Simulation summary

Crystal  Space group  Functional  Remark  Result
Be₂GeSiP₄  I4̄  r²SCAN + spin-orbit coupling  -  undoped electrical conductivity over relaxation time along the a axis at 600 K 0.00015 ×10¹⁸ per Ω m s; undoped electrical conductivity over relaxation time along the a axis at 900 K 0.0096 ×10¹⁸ per Ω m s; intrinsic c-axis conductivity per unit relaxation time (σc/τ) at T = 600 K 0.00013 ×10¹⁸ per Ω m s; intrinsic c-axis conductivity per unit relaxation time (σc/τ) at T = 900 K 0.0081 ×10¹⁸ per Ω m s
Sr₃Ca₃As₄P₂  P6̄2m  HSE06 + spin-orbit coupling  -  intrinsic electrical conductivity divided by the relaxation time at room temperature 6e-06 ×10¹⁸ per Ω m s; intrinsic electrical conductivity divided by the relaxation time at 600 K 0.0096 ×10¹⁸ per Ω m s; intrinsic electrical conductivity divided by the relaxation time at 900 K 0.15 ×10¹⁸ per Ω m s
SnTa₃S₆  P6₃/mcm  r²SCAN + spin-orbit coupling  The undoped crystal's own electrons and holes change the coefficient by 10 μV/K or more up to 10²¹ per cm³ at 300 K, up to 10²¹ at 600 K and up to 10²¹ at 900 K, and the second set's often at heavier doping and lower temperature too. Those values hang on the overlap, and on giving electrons and holes the same relaxation time. r2SCAN can close a real gap. HSE06 gives these bands no gap  intrinsic electrical conductivity divided by the relaxation time at room temperature 110 ×10¹⁸ per Ω m s; intrinsic electrical conductivity divided by the relaxation time at 600 K 110 ×10¹⁸ per Ω m s; intrinsic electrical conductivity divided by the relaxation time at 900 K 100 ×10¹⁸ per Ω m s
As₂Se₃  R3̄m  r²SCAN + spin-orbit coupling  The undoped crystal's own electrons and holes change the coefficient by 10 μV/K or more up to 10¹⁸ per cm³ at 600 K and up to 10¹⁹ at 900 K, and the second set's often at heavier doping and lower temperature too. Those values, of which some even have their sign reversed, hang on the gap, and on giving electrons and holes the same relaxation time. r2SCAN usually makes a gap too narrow. HSE06 gives these bands a gap of 0.74 eV  undoped electrical conductivity over relaxation time along the a axis at room temperature 0.00015 ×10¹⁸ per Ω m s; undoped electrical conductivity over relaxation time along the a axis at 600 K 0.075 ×10¹⁸ per Ω m s; undoped electrical conductivity over relaxation time along the a axis at 900 K 0.83 ×10¹⁸ per Ω m s; intrinsic c-axis conductivity per unit relaxation time (σc/τ) at room temperature 6.1e-05 ×10¹⁸ per Ω m s; intrinsic c-axis conductivity per unit relaxation time (σc/τ) at T = 600 K 0.032 ×10¹⁸ per Ω m s; intrinsic c-axis conductivity per unit relaxation time (σc/τ) at T = 900 K 0.35 ×10¹⁸ per Ω m s